{"compound": "Hf1 S4 Ti1", "space_group": "P2/m, No. 10", "method": "r2SCAN+rVV10", "vibrational entropy (50 K) [J/(mol K)]": 17.4, "vibrational entropy (100 K) [J/(mol K)]": 51.0, "vibrational entropy (200 K) [J/(mol K)]": 118.2, "vibrational entropy (298 K) [J/(mol K)]": 169.2, "vibrational entropy (600 K) [J/(mol K)]": 267.6, "vibrational entropy (1000 K) [J/(mol K)]": 343.2}
{"compound": "Al8 Co1 Fe1 Mn2", "space_group": "I4/mmm, No. 139", "method": "PBEsol+DMFT", "electronic heat capacity coefficient γ [mJ/(mol K²)]": 72.78}
{"compound": "Ag1 Np1 S4 Ti1", "space_group": "Imma, No. 74", "method": "r2SCAN meta-GGA", "energy above hull [meV/atom]": 32, "cohesive energy [eV/atom]": 4.82, "states at Fermi level [per eV per atom]": 0.27, "unenhanced Sommerfeld coefficient [mJ/(mol K²)]": 4.41, "density [g/cm³]": 5.51, "formation energy with spin-orbit coupling [eV/atom]": -1.399}
{"compound": "Au8 Cu3 In2", "space_group": "Cmmm, No. 65", "method": "r2SCAN meta-GGA", "energy above hull [meV/atom]": 52, "cohesive energy [eV/atom]": 3.44, "states at Fermi level [per eV per atom]": 0.31, "unenhanced Sommerfeld coefficient [mJ/(mol K²)]": 9.5, "density [g/cm³]": 13.75, "formation energy with spin-orbit coupling [eV/atom]": -0.077}
{"compound": "Ir1 Pt1 Sc1 Zr1", "space_group": "F-43m, No. 216", "method": "r2SCAN meta-GGA", "energy above hull [meV/atom]": 112, "cohesive energy [eV/atom]": 6.68, "states at Fermi level [per eV per atom]": 0.67, "unenhanced Sommerfeld coefficient [mJ/(mol K²)]": 6.32, "density [g/cm³]": 12.22, "formation energy with spin-orbit coupling [eV/atom]": -1.032}
{"compound": "Rh2Ni3", "system": "(001) film, about 13 Å thick ({110} on the underlying cubic axes), with Cu for the outermost Ni", "method": "PBEsol+DMFT", "electronic heat capacity coefficient γ [mJ/(mol K²)]": 32.405}
{"compound": "Mn1 O4 S1", "space_group": "Pmn21, No. 31", "method": "r2SCAN+U", "vibrational entropy (50 K) [J/(mol K)]": 7.8, "vibrational entropy (100 K) [J/(mol K)]": 30.6, "vibrational entropy (200 K) [J/(mol K)]": 73.8, "vibrational entropy (298 K) [J/(mol K)]": 109.2, "vibrational entropy (600 K) [J/(mol K)]": 189.6, "vibrational entropy (1000 K) [J/(mol K)]": 259.2, "lab value": "Mn1 O4 S1 (Cmcm): standard entropy 112.1 J/(mol K) (298 K)"}
{"compound": "LaFeIrGa2", "space_group": "I-4m2", "system": "on the lattice of LaFeIrSi2", "method": "PBEsol+DMFT", "electronic heat capacity coefficient γ [mJ/(mol K²)]": 31.640}
{"compound": "Ir2Rh", "space_group": "P-3m1", "method": "PBEsol+DMFT", "electronic heat capacity coefficient γ [mJ/(mol K²)]": 7.179}
{"compound": "B2 Ga1 Mn5", "space_group": "I4/mcm, No. 140", "method": "PBEsol+DMFT", "electronic heat capacity coefficient γ [mJ/(mol K²)]": 158.32}
{"compound": "Al5 Ba2 Cu5", "space_group": "Amm2, No. 38", "method": "r2SCAN meta-GGA", "energy above hull [meV/atom]": 21, "cohesive energy [eV/atom]": 3.73, "states at Fermi level [per eV per atom]": 0.31, "unenhanced Sommerfeld coefficient [mJ/(mol K²)]": 8.9, "density [g/cm³]": 5.27}
{"compound": "Mg4MoPt15", "space_group": "P4/mmm", "method": "r2SCAN meta-GGA", "energy above hull [meV/atom]": 1, "cohesive energy [eV/atom]": 5.45, "states at Fermi level [per eV per atom]": 0.76, "unenhanced Sommerfeld coefficient [mJ/(mol K²)]": 35.8, "density [g/cm³]": 17.08, "formation energy with spin-orbit coupling [eV/atom]": -0.544}
{"compound": "Cu4 Si4 Zr3", "space_group": "Immm, No. 71", "method": "r2SCAN meta-GGA", "energy above hull [meV/atom]": 0.0, "cohesive energy [eV/atom]": 5.29, "states at Fermi level [per eV per atom]": 0.30, "unenhanced Sommerfeld coefficient [mJ/(mol K²)]": 7.7, "density [g/cm³]": 6.37}
{"compound": "β-Li3TaO4", "method": "r2SCAN meta-GGA", "density at 300 K [g/cm³]": 5.79, "static bulk modulus [GPa]": 101, "bulk modulus at 0 K [GPa]": 95, "bulk modulus at 300 K [GPa]": 92, "heat capacity at constant pressure at 300 K [J/(mol K)]": 156.0, "specific heat at 300 K [J/(g K)]": 0.586}
{"compound": "Ag1 Pd4 Pt3", "space_group": "C2/m, No. 12", "method": "r2SCAN meta-GGA", "energy above hull [meV/atom]": 38, "cohesive energy [eV/atom]": 4.55, "states at Fermi level [per eV per atom]": 1.28, "unenhanced Sommerfeld coefficient [mJ/(mol K²)]": 24.24, "density [g/cm³]": 15.16, "formation energy with spin-orbit coupling [eV/atom]": -0.022}
{"compound": "Cu1 K1 Te2", "space_group": "P4/nmm, No. 129", "method": "r2SCAN+rVV10, harmonic", "ratio of the lowest phonon gap's upper edge to its lower (1 if there is no gap) by r2SCAN": 1, "zero-point energy by r2SCAN [meV per atom]": 18.6, "vibrational entropy at 298 K by r2SCAN [J/(mol K)]": 184.4}
{"compound": "(11-20)-oriented Al5 Co2 Ni2 Ru1 surface", "space_group": "Cm, No. 8", "system": "6.1 Å film", "method": "PBEsol+DMFT", "electronic heat capacity coefficient γ [mJ/(mol K²)]": 30.42}
{"compound": "Ag1 Ni1 Y4", "space_group": "F-43m, No. 216", "method": "r2SCAN meta-GGA", "energy above hull [meV/atom]": 0.0, "cohesive energy [eV/atom]": 4.25, "states at Fermi level [per eV per atom]": 0.82, "unenhanced Sommerfeld coefficient [mJ/(mol K²)]": 11.64, "density [g/cm³]": 5.78}
{"compound": "Ga2BiAs", "space_group": "R3m", "method": "r2SCAN+rVV10", "energy above hull [meV/atom]": 79, "cohesive energy [eV/atom]": 3.06, "states at Fermi level [per eV per atom]": 0.07, "unenhanced Sommerfeld coefficient [mJ/(mol K²)]": 0.60, "density [g/cm³]": 6.54, "formation energy with spin-orbit coupling [eV/atom]": -0.128}
{"compound": "Cd1 Pd2 Ti1", "space_group": "P4/mmm, No. 123", "method": "PBEsol+DMFT", "electronic heat capacity coefficient γ [mJ/(mol K²)]": 12.040}
{"compound": "ZnO", "space_group": "R3m", "method": "r2SCAN meta-GGA", "isochoric heat capacity (50 K) [J/(mol K)]": 8.0, "isochoric heat capacity (100 K) [J/(mol K)]": 18.0, "isochoric heat capacity (200 K) [J/(mol K)]": 32.2, "isochoric heat capacity (298 K) [J/(mol K)]": 39.8, "isochoric heat capacity (600 K) [J/(mol K)]": 47.0, "isochoric heat capacity (1000 K) [J/(mol K)]": 48.8, "lab value": "ZnO (hexagonal, P63mc): heat capacity 40.2 J/(mol K) (single crystal)"}
{"compound": "As4 Mg1 Pd6", "space_group": "P-6m2, No. 187", "method": "r2SCAN meta-GGA", "energy above hull [meV/atom]": 53, "cohesive energy [eV/atom]": 3.84, "states at Fermi level [per eV per atom]": 0.43, "unenhanced Sommerfeld coefficient [mJ/(mol K²)]": 11.0, "density [g/cm³]": 8.78}
{"compound": "Al4 Co4 Ir2 Ni1 Pt1 Ti4", "space_group": "I-42m, No. 121", "system": "+2% uniaxial strain along [001], other dimensions held", "method": "PBEsol+DMFT", "electronic heat capacity coefficient γ [mJ/(mol K²)]": 71.63}
{"compound": "Sn1 Ta1 Ti2", "space_group": "P4/mmm, No. 123", "method": "PBEsol+DMFT", "electronic heat capacity coefficient γ [mJ/(mol K²)]": 6.732}